Q: What does r²SCAN give for Ti2N2F (I4/mmm)?
A: The width of the energy window where the principal components of Re ε differ in sign is 0.00 eV, the chroma in the L*a*b* color space is 5, the CIELAB L* is 48, the a* is 5, the b* is -3 and the lowest plasma energy ħω_p over all polarisations is 2.70 eV.